Crystal; Symmetry; Case; Theory; Remark; Result
LiTa3O8; C2/c; electrons; r²SCAN + SOC; -; "(PF/τ)_max (300 K) 10 ×10¹⁰ W/(m K² s); (PF/τ)_max (600 K) 21 ×10¹⁰ W/(m K² s); (PF/τ)_max (900 K) 25 ×10¹⁰ W/(m K² s)"
CaSnN2; Pna21; -; r2SCAN; -; "minimum Sn–N interatomic distance 2.05 Å; minimum Ca–N interatomic distance 2.35 Å"
NbPd8Cu2; C2/m; -; r2SCAN; -; DOS(E_F) 0.41 per eV per atom
HgBeTe2; Pna21; -; r²SCAN+rVV10; -; "Hg root mean square displacement (1D RMSD) at 0 K 0.043 Å; Be root mean square displacement (1D RMSD) at 0 K 0.072 Å; Te root mean square displacement (1D RMSD) at 0 K 0.039 Å"
BaIrO3; C2/c; (111) surface; r2SCAN; -; γ_surf 0.9 J/m²
CuVO4; Imma; -; r²SCAN + SOC; The undoped crystal's own electrons and holes change the coefficient by 10 μV/K or more up to 10¹⁹ per cm³ at 600 K and up to 10²⁰ at 900 K, and the second set's often at heavier doping and lower temperature too. Those values hang on the gap, and on giving electrons and holes the same relaxation time. r2SCAN usually makes a gap too narrow. HSE06 gives these bands a gap of 1.88 eV; "undoped c-axis Seebeck coefficient at 300 K 338 uV/K; undoped c-axis Seebeck coefficient at 600 K 154 uV/K; undoped c-axis Seebeck coefficient at 900 K 198 uV/K"
GaCrTi3Se8; R3m; -; HSE06; -; theoretical direct gap E_g^dir 1.17 eV
Rb3LiMn2Cl8; P-3m1; -; r²SCAN+U+rVV10; -; "electric field gradient V_zz at Li -0.022 ×10²¹ V/m²; asymmetry parameter η of the Li EFG tensor 0.00; magnitude of C_Q(Li) 0.022 MHz; highest Li NQR frequency 0.011 MHz; electric field gradient V_zz at Mn -3.67 ×10²¹ V/m²; asymmetry parameter η of the Mn EFG tensor 0.00"
Nb6GaAl; Pm-3; -; r2SCAN; -; "imaginary part of the interband dielectric function at 0.5 eV 113; imaginary part of the interband dielectric function at 0.75 eV 52; imaginary part of the interband dielectric function at 1 eV 31; imaginary part of the interband dielectric function at 1.25 eV 31; imaginary part of the interband dielectric function at 1.5 eV 28; imaginary part of the interband dielectric function at 2 eV 28"
FeCuP; P4/nmm; -; r2SCAN; -; DOS(E_F) 0.20 per eV per atom
Eu2RuH6; Fm-3m; -; r2SCAN; -; "C11 110 GPa; C12 29.5 GPa; C44 29.4 GPa"
CoNiSi; Pnma; -; r2SCAN; -; "volumetric mass density 7.59 g/cm3; E_compound − E_competing phases 6 meV/atom; cohesive energy (E_coh) 5.08 eV per atom; total density of states (TDOS) at E_F 0.34 per eV per atom"